r²SCAN+rVV10 predicts that KAu8Ga14 (space group I4/mmm) has a largest principal plasma frequency of 6.15 eV and a plasma frequency spread Δω_p (max − min) of 2.65 eV.